DFT results

According to r2SCAN meta-GGA, GaZr on amorphous ZrO2 (remark: a learned potential made the glass; this method failed a lab check: effective work function on HfO₂) has an effective work function of 3.847 eV. According to r2SCAN meta-GGA, a crystalline ZrAlC2 gate electrode on a-HfO2, interfacial oxygen 7 nm⁻² (remark: a learned potential made the glass; this method failed its lab check) has an effective work function of 4.480 eV. According to r2SCAN meta-GGA, a crystalline WYC2 gate electrode on a-HfO2, interfacial oxygen 4.5 nm⁻² (remark: a learned potential made the glass; this method failed its lab check) has an effective work function of 3.684 eV. At the r2SCAN meta-GGA level, a BiTi gate electrode on a-HfO2 (remark: a learned potential made the glass; this method failed a lab check: effective work function on HfO₂) shows an effective work function of 3.707 eV. At the r2SCAN meta-GGA level, a crystalline IrRu gate electrode on a-Al2O3 (remark: a learned potential made the glass; this method failed its lab check) shows an effective work function of 4.998 eV. According to r2SCAN meta-GGA, a crystalline Zr3AlN4 gate electrode on a-Al2O3, interfacial oxygen 2 nm⁻² (remark: a learned potential made the glass; this method failed its lab check) has an effective work function of 3.277 eV. According to r2SCAN meta-GGA, a largely disordered Pb3La gate electrode on a-Al2O3 (remark: a learned potential made the glass; this method failed its lab check) has an effective work function of 3.431 eV. At the r2SCAN meta-GGA level, a crystalline Ti3ZrN4 gate electrode on a-ZrO2, interfacial oxygen 4.5 nm⁻² (remark: a learned potential made the glass; this method failed its lab check) shows an effective work function of 4.526 eV. At the r2SCAN meta-GGA level, a manganese antimonide gate electrode on a-Al2O3 (remark: a learned potential made the glass; this method failed a lab check: effective work function on HfO₂) shows an effective work function of 4.810 eV. According to r2SCAN meta-GGA, Ca3Ba on amorphous HfSiO4 (remark: a learned potential made the glass; this method failed a lab check: effective work function on HfO₂) has an effective work function of 3.67 eV. According to r2SCAN meta-GGA, crystalline Ni3Ru on amorphous HfO2 (remark: a learned potential made the glass; this method failed its lab check) has an effective work function of 4.529 eV. According to r2SCAN meta-GGA, Pd3Mn on amorphous HfO2 (remark: a learned potential made the glass; this method failed a lab check: effective work function on HfO₂) has an effective work function of 4.646 eV. At the r2SCAN meta-GGA level, NiPb on amorphous ZrO2 (remark: a learned potential made the glass; this method failed a lab check: effective work function on HfO₂) shows an effective work function of 4.201 eV. At the r2SCAN meta-GGA level, a Pt3Bi gate electrode on a-HfSiO4 (remark: a learned potential made the glass; this method failed a lab check: effective work function on HfO₂) shows an effective work function of 4.99 eV. According to r2SCAN meta-GGA, a Sb3Ca gate electrode on a-ZrO2 (remark: a learned potential made the glass; this method failed a lab check: effective work function on HfO₂) has an effective work function of 3.820 eV. According to r2SCAN meta-GGA, an OsPt gate electrode on a-ZrO2 (remark: a learned potential made the glass; this method failed a lab check: effective work function on HfO₂) has an effective work function of 4.799 eV. At the r2SCAN meta-GGA level, a crystalline technetium gate electrode on a-ZrO2, interfacial oxygen 2 nm⁻² (remark: a learned potential made the glass; this method failed its lab check) shows an effective work function of 4.386 eV. At the r2SCAN meta-GGA level, a Ca3Au gate electrode on a-Al2O3 (remark: a learned potential made the glass; this method failed a lab check: effective work function on HfO₂) shows an effective work function of 3.26 eV. At the r2SCAN meta-GGA level, a largely disordered AlHf gate electrode on a-ZrO2 (remark: a learned potential made the glass; this method failed its lab check) shows an effective work function of 3.635 eV. According to r2SCAN meta-GGA, largely disordered LuNb on amorphous Al2O3 with 4.5 O/nm² between them (remark: a learned potential made the glass; this method failed its lab check) has an effective work function of 3.324 eV. At the r2SCAN meta-GGA level, a crystalline Ti3Zn gate electrode on a-ZrO2, interfacial oxygen 2 nm⁻² (remark: a learned potential made the glass; this method failed its lab check) shows an effective work function of 3.601 eV. At the r2SCAN meta-GGA level, a crystalline WZr gate electrode on a-HfO2, interfacial oxygen 7 nm⁻² (remark: a learned potential made the glass; this method failed its lab check) shows an effective work function of 3.503 eV. At the r2SCAN meta-GGA level, an AuSc gate electrode on a-HfSiO4 (remark: a learned potential made the glass; this method failed a lab check: effective work function on HfO₂) shows an effective work function of 3.767 eV.